DFT results

Within r2SCAN meta-GGA, the (0001) hexagonal AsBBa3O3 surface (P63/mmc) (outermost layer a half-occupied layer of As, subsurface Ba) is found to have a filled surface states above valence top of 0.97 eV, an empty surface states below conduction bottom of 0.63 eV and a tensile surface stress averaged over directions of -0.2 N/m.

Within r2SCAN meta-GGA, monoclinic Ga2Sr2Zn3 (C2/m) is found to have an elastic constant (C44) of 27.0 GPa, an elastic constant (C55) of 10.5 GPa, an elastic constant (C66) of 27.7 GPa, an elastic constant (C15) of -7.2 GPa, an elastic constant (C25) of 7.8 GPa and an elastic constant (C35) of -10.1 GPa.

Within r2SCAN with HSE06 band edges, ZnO (0001) with a NbSn2 overlayer (remark: this method failed its lab check) is found to have an electron barrier of -0.62 eV and a hole barrier of 3.12 eV.

monoclinic PSc4SeTe2 (P2/m) was studied in r2SCAN meta-GGA, where its states at the Fermi level per eV per atom of its element (Sc 3d) equals 0.85, its states at the Fermi level per eV per atom of its element (P 3p) equals 0.035, its states at the Fermi level per eV per atom of its element (Te 5s) equals 0.004, its states at the Fermi level per eV per atom of its element (Te 5p) equals 0.080 and its states at the Fermi level per eV per atom of its element (Se 4p) equals 0.038.

Within r2SCAN meta-GGA, monoclinic Au4BiIn2 (C2/c) is found to have a states at the Fermi level of 0.35 per eV per atom.

orthorhombic CPbSi4 (Imm2) (uniaxial strain ∥ [010]: -3.6%) was studied in HSE06 hybrid DFT, where its lowest optical phonon at the zone centre (negative if imaginary) equals 59.38 cm⁻¹.

Within r2SCAN+U+rVV10, CuN4O10 (P21/m) is found to have a nearest neighbours (N–O) of 1.09 Å and a nearest neighbours (Cu–O) of 1.96 Å.

Within r2SCAN+rVV10, orthorhombic Ba2NpSe4 (Pbam) is found to have a hole mass (along c) of 1.5 m_e, a hole mass (along a) of 1.9 m_e and a hole mass (along b) of 3.2 m_e.

Within r2SCAN+rVV10, triclinic AgF8H2Sn (P-1) is found to have a magnetic moment of 0.00 μB/atom.

Within MS2, CuSi2P3 (Imm2) (at 9 GPa) is found to have a theoretical band gap of 0.00 eV.

orthorhombic Al3Nb2Zn3 (Pmmm) (spin-orbit: if heavy) was studied in r2SCAN meta-GGA, where its resistivity at 300 K of a square wire 8 nm wide in r2SCAN, with any correction for spin-orbit coupling equals 31.5 μΩ cm.

orthorhombic Co5CuZr6 (Immm) was studied in r2SCAN meta-GGA, where its magnetisation equals 0.25 T and its spin polarisation at Fermi level equals 49 %.

Within HSE06 hybrid DFT, a thin (10-10)-oriented layer of C3HfZr2 (around 11 Å thick, {211} surface in the parent cubic setting, substitutional Ge on the outermost C sites) is found to have a theoretical band gap of 0.00 eV.

Nb4CuGa (I422) was studied in HSE06 hybrid DFT (remark: without LO-TO splitting), where its highest zone-center phonon equals 288 cm-1.

Within r2SCAN meta-GGA, tetragonal PdRh2Y3 (P4/mmm) is found to have a plasma frequency of 4.78 eV, a rms Fermi velocity of 5.50 ×10⁵ m/s, a resistivity times mean free path of 13.8 ×10⁻¹⁶ Ω m², a lowest plasma frequency of 4.34 eV, a highest plasma frequency of 5.57 eV and a resistivity times mean free path along best axis of 11.9 ×10⁻¹⁶ Ω m².

Within r2SCAN+rVV10 shifted to the HSE06 gap, rhombohedral HoInSe2 (R-3m) (remark: 4f levels left out) is found to have a theoretical onset above band gap of 1.05 eV, an onset of direct absorption at 10 per μm of 2.70 eV, a direct absorption at 589 nm of 0.23 per μm and an efficiency of an ideal solar cell 0.5 μm thick by direct absorption of 8.3 %.